First-principles data

## La6Sb2Te3S (C2/m)
r²SCAN+rVV10 results
Vzz(Sb): 1.57 ×10²¹ V/m²
antimony electric field gradient (EFG) asymmetry parameter: 0.46
Sb NQCC (absolute value): 20.7 MHz
position of the highest-frequency peak in the antimony NQR spectrum: 5.97 MHz
Vzz(S): -1.35 ×10²¹ V/m²
sulfur electric field gradient (EFG) asymmetry parameter: 0.13

## MgPd4Sn5 (C2/m)
r2SCAN results
Vzz(Mg): 2.21 ×10²¹ V/m²
magnesium electric field gradient (EFG) asymmetry parameter: 0.08
Mg NQCC (absolute value): 10.6 MHz
position of the highest-frequency peak in the magnesium NQR spectrum: 3.18 MHz

## Rb2InSbI6 (R3)
r²SCAN+rVV10 results
Vzz(In): 1.12 ×10²¹ V/m²
indium electric field gradient (EFG) asymmetry parameter: 0.00
In NQCC (absolute value): 20.9 MHz
position of the highest-frequency peak in the indium NQR spectrum: 3.48 MHz
Vzz(Sb): -0.172 ×10²¹ V/m²
antimony electric field gradient (EFG) asymmetry parameter: 0.00

## SrGaSn (P-6m2)
r2SCAN results
Vzz(Sr): 1.82 ×10²¹ V/m²
strontium electric field gradient (EFG) asymmetry parameter: 0.00
Sr NQCC (absolute value): 13.4 MHz
position of the highest-frequency peak in the strontium NQR spectrum: 2.23 MHz
Vzz(Ga): -1.00 ×10²¹ V/m²
gallium electric field gradient (EFG) asymmetry parameter: 0.00

## LaPdAgZn (R3m)
r2SCAN results
Vzz(La): -6.48 ×10²¹ V/m²
lanthanum electric field gradient (EFG) asymmetry parameter: 0.00
La NQCC (absolute value): 32.3 MHz
position of the highest-frequency peak in the lanthanum NQR spectrum: 6.92 MHz
Vzz(Pd): 9.92 ×10²¹ V/m²
palladium electric field gradient (EFG) asymmetry parameter: 0.00

## LiBi3O4Cl2 (Amm2)
r2SCAN results
Vzz(Li): 0.30 ×10²¹ V/m²
lithium electric field gradient (EFG) asymmetry parameter: 0.02
Li NQCC (absolute value): 0.286 MHz
position of the highest-frequency peak in the lithium NQR spectrum: 0.143 MHz
Vzz(O): -5.85 ×10²¹ V/m²
oxygen electric field gradient (EFG) asymmetry parameter: 0.07

## Zn2GaV3O11 (P-1)
r2SCAN results
Vzz(Ga): -3.91 ×10²¹ V/m²
gallium electric field gradient (EFG) asymmetry parameter: 0.46
Ga NQCC (absolute value): 16.2 MHz
position of the highest-frequency peak in the gallium NQR spectrum: 8.37 MHz

## YTaFe (P4/nmm)
r2SCAN results
Vzz(Fe): 4.66 ×10²¹ V/m²
iron electric field gradient (EFG) asymmetry parameter: 0.00

## NpAsSe (P2_1/m)
r2SCAN results
Vzz(As): -30.7 ×10²¹ V/m²
arsenic electric field gradient (EFG) asymmetry parameter: 0.30
As NQCC (absolute value): 231 MHz
position of the highest-frequency peak in the arsenic NQR spectrum: 117 MHz
Vzz(Se): -2.60 ×10²¹ V/m²
selenium electric field gradient (EFG) asymmetry parameter: 0.41

## Ag3GeI2F6 (C2/m)
r2SCAN results
Vzz(Ge): 1.04 ×10²¹ V/m²
germanium electric field gradient (EFG) asymmetry parameter: 0.12
Ge NQCC (absolute value): 4.92 MHz
position of the highest-frequency peak in the germanium NQR spectrum: 0.818 MHz
Vzz(I): -30.5 ×10²¹ V/m²
iodine electric field gradient (EFG) asymmetry parameter: 0.16

## VNiAl2 (P4/mmm)
r2SCAN results
Vzz(V): 0.63 ×10²¹ V/m²
vanadium electric field gradient (EFG) asymmetry parameter: 0.00
V NQCC (absolute value): 0.786 MHz
position of the highest-frequency peak in the vanadium NQR spectrum: 0.168 MHz
Vzz(Ni): 1.49 ×10²¹ V/m²
nickel electric field gradient (EFG) asymmetry parameter: 0.00

## Rb3KCe2Se6 (C2/m)
r²SCAN+rVV10 results
Vzz(K): 1.87 ×10²¹ V/m²
potassium electric field gradient (EFG) asymmetry parameter: 0.72
K NQCC (absolute value): 2.73 MHz
position of the highest-frequency peak in the potassium NQR spectrum: 1.48 MHz
Vzz(Ce): 8.01 ×10²¹ V/m²
cerium electric field gradient (EFG) asymmetry parameter: 0.75

## NaTlCaO3 (P2_1/m)
r2SCAN results
Vzz(Ca): 1.56 ×10²¹ V/m²
calcium electric field gradient (EFG) asymmetry parameter: 0.16
Ca NQCC (absolute value): 1.54 MHz
position of the highest-frequency peak in the calcium NQR spectrum: 0.330 MHz

## NdPd2Ge2 (I4/mmm)
r2SCAN results
Vzz(Pd): 1.90 ×10²¹ V/m²
palladium electric field gradient (EFG) asymmetry parameter: 0.00
Pd NQCC (absolute value): 30.2 MHz
position of the highest-frequency peak in the palladium NQR spectrum: 9.07 MHz
Vzz(Ge): 5.89 ×10²¹ V/m²
germanium electric field gradient (EFG) asymmetry parameter: 0.00

## Mn(PF6)2 (P-1)
r²SCAN+U+rVV10 results
Vzz(Mn): 0.96 ×10²¹ V/m²
manganese electric field gradient (EFG) asymmetry parameter: 0.93
Mn NQCC (absolute value): 7.66 MHz
position of the highest-frequency peak in the manganese NQR spectrum: 2.05 MHz
Vzz(P): 1.17 ×10²¹ V/m²
phosphorus electric field gradient (EFG) asymmetry parameter: 0.23

## ScMnZn4 (F-43m)
r2SCAN results
Vzz(Sc): -0.51 ×10²¹ V/m²
scandium electric field gradient (EFG) asymmetry parameter: 0.00
Sc NQCC (absolute value): 2.71 MHz
position of the highest-frequency peak in the scandium NQR spectrum: 0.580 MHz
Vzz(Mn): -0.29 ×10²¹ V/m²
manganese electric field gradient (EFG) asymmetry parameter: 0.00